{"compound": "Sr3BPO3", "space_group": "No. 194", "method": "r²SCAN", "unit-cell volume (16 atoms) [Å³]": 305.5}
{"compound": "Sr10O(AsO4)6", "space_group": "P-6", "method": "r²SCAN", "unit cell volume [Å³]": 651.9, "number of formula units Z": 1, "volume per atom [Å³]": 15.90}